{"formula": "non-crystalline La12.4Lu11.6Al7.7Hf6.9O61.4", "xc": "r²SCAN+rVV10", "remark": "a learned potential made the glass", "mean Born charge (Al) [e]": 2.79, "mean Born charge (Hf) [e]": 4.72, "mean Born charge (La) [e]": 4.09, "mean Born charge (Lu) [e]": 3.60, "mean Born charge (O) [e]": -2.38}
{"formula": "non-crystalline Al25.5Y10.3Sr5.3O58.9", "xc": "r²SCAN+rVV10", "remark": "a learned potential made the glass", "mean Born charge (Al) [e]": 2.65, "mean Born charge (O) [e]": -1.99, "mean Born charge (Sr) [e]": 2.46, "mean Born charge (Y) [e]": 3.56}
{"formula": "amorphous Ga41Sn38Zn21 oxide", "xc": "r²SCAN+rVV10", "remark": "a learned potential made the glass", "mean Born charge (Ga) [e]": 3.01, "mean Born charge (O) [e]": -2.04, "mean Born charge (Sn) [e]": 4.01, "mean Born charge (Zn) [e]": 2.22}
{"formula": "non-crystalline Hf28.4Y6.7La2.2O47.6N15", "xc": "r²SCAN+rVV10", "remark": "a learned potential made the glass", "mean Born charge (Hf) [e]": 4.77, "mean Born charge (La) [e]": 4.34, "mean Born charge (N) [e]": -3.16, "mean Born charge (O) [e]": -2.59, "mean Born charge (Y) [e]": 3.90}
{"formula": "amorphous B45Zn22Al17Ca16 oxide", "xc": "r²SCAN+rVV10", "remark": "a learned potential made the glass", "mean Born charge (Al) [e]": 2.69, "mean Born charge (B) [e]": 2.11, "mean Born charge (Ca) [e]": 2.38, "mean Born charge (O) [e]": -1.71, "mean Born charge (Zn) [e]": 2.03}
{"formula": "amorphous As29Ge10In9Se52", "xc": "r²SCAN+rVV10", "remark": "a learned potential made the glass", "mean Born charge (As) [e]": 1.01, "mean Born charge (Ge) [e]": 2.37, "mean Born charge (In) [e]": 3.02, "mean Born charge (Se) [e]": -1.55}
{"formula": "non-crystalline Hf29.3Ti4O66.7", "xc": "r²SCAN+rVV10", "remark": "a learned potential made the glass", "mean Born charge (Hf) [e]": 5.07, "mean Born charge (O) [e]": -2.52, "mean Born charge (Ti) [e]": 4.81}
{"formula": "non-crystalline Hf26.6La4.8Si2.7O65.9", "xc": "r²SCAN+rVV10", "remark": "a learned potential made the glass", "mean Born charge (Hf) [e]": 4.89, "mean Born charge (La) [e]": 4.25, "mean Born charge (O) [e]": -2.42, "mean Born charge (Si) [e]": 3.49}
{"formula": "non-crystalline Sn20.8Al12.8Zn2.9O63.6", "xc": "r²SCAN+rVV10", "remark": "a learned potential made the glass", "mean Born charge (Al) [e]": 2.96, "mean Born charge (O) [e]": -2.02, "mean Born charge (Sn) [e]": 4.04, "mean Born charge (Zn) [e]": 2.21}
{"formula": "non-crystalline La23Hf14.1O62.8", "xc": "r²SCAN+rVV10", "remark": "a learned potential made the glass", "mean Born charge (Hf) [e]": 4.76, "mean Born charge (La) [e]": 4.14, "mean Born charge (O) [e]": -2.59}
{"formula": "non-crystalline Si26.2Ca13.5O48.8N11.4", "xc": "r²SCAN+rVV10", "remark": "a learned potential made the glass", "mean Born charge (Ca) [e]": 2.38, "mean Born charge (N) [e]": -2.14, "mean Born charge (O) [e]": -1.82, "mean Born charge (Si) [e]": 3.10}
{"formula": "non-crystalline Si27.1Al10O50.3N12.6", "xc": "r²SCAN+rVV10", "remark": "a learned potential made the glass", "mean Born charge (Al) [e]": 2.70, "mean Born charge (N) [e]": -2.06, "mean Born charge (O) [e]": -1.74, "mean Born charge (Si) [e]": 3.19}
{"formula": "non-crystalline Hf24.2Al7.6Zr2.8O65.4", "xc": "r²SCAN+rVV10", "remark": "a learned potential made the glass", "mean Born charge (Al) [e]": 3.01, "mean Born charge (Hf) [e]": 4.90, "mean Born charge (O) [e]": -2.37, "mean Born charge (Zr) [e]": 5.08}
{"formula": "non-crystalline Hf27.5Si5.4Zr2.9O50.2N14.1", "xc": "r²SCAN+rVV10", "remark": "a learned potential made the glass", "mean Born charge (Hf) [e]": 4.84, "mean Born charge (N) [e]": -3.00, "mean Born charge (O) [e]": -2.45, "mean Born charge (Si) [e]": 3.53, "mean Born charge (Zr) [e]": 4.86}
{"formula": "non-crystalline Al17.1Y11.4Si9.5O61.9", "xc": "r²SCAN+rVV10", "remark": "a learned potential made the glass", "mean Born charge (Al) [e]": 2.74, "mean Born charge (O) [e]": -1.92, "mean Born charge (Si) [e]": 3.13, "mean Born charge (Y) [e]": 3.64}
{"formula": "amorphous Ta39Ti33Zr28 oxide", "xc": "r²SCAN+rVV10", "remark": "a learned potential made the glass", "mean Born charge (O) [e]": -2.56, "mean Born charge (Ta) [e]": 6.25, "mean Born charge (Ti) [e]": 4.99, "mean Born charge (Zr) [e]": 5.58}